| formula | space group | system | method | remark | result |
|---|---|---|---|---|---|
| MgZnSnSe4 | I-4 | electrons | HSE06+SOC | - | maximum S²σ/τ at 300 K for abs(S) ≥ 100 μV/K 1.8 ×10¹⁰ W/(m K² s); maximum S²σ/τ at 600 K for abs(S) ≥ 100 μV/K 4.9 ×10¹⁰ W/(m K² s); maximum S²σ/τ at 900 K for abs(S) ≥ 100 μV/K 21 ×10¹⁰ W/(m K² s) |
| chalcopyrite magnesium silicon nitride | I-42d | conduction electrons | r2SCAN+SOC | - | peak relaxation-time-normalized power factor at 300 K 2.7 ×10¹⁰ W/(m K² s); peak relaxation-time-normalized power factor at 600 K 7.7 ×10¹⁰ W/(m K² s); peak relaxation-time-normalized power factor at 900 K 14 ×10¹⁰ W/(m K² s) |
| rhombohedral Lu4Sr3O9 | R3 | positive charge carriers (holes) | r2SCAN+SOC | The holes are so heavy that they may hop rather than move in bands, which the calculation assumes | peak relaxation-time-normalized power factor at 300 K 7.4 ×10¹⁰ W/(m K² s); peak relaxation-time-normalized power factor at 600 K 8.3 ×10¹⁰ W/(m K² s); peak relaxation-time-normalized power factor at 900 K 7.8 ×10¹⁰ W/(m K² s) |
| half-Heusler GaLiSi | - | conduction electrons | HSE06+SOC | - | peak relaxation-time-normalized power factor at 300 K 12 ×10¹⁰ W/(m K² s); peak relaxation-time-normalized power factor at 600 K 46 ×10¹⁰ W/(m K² s); peak relaxation-time-normalized power factor at 900 K 110 ×10¹⁰ W/(m K² s) |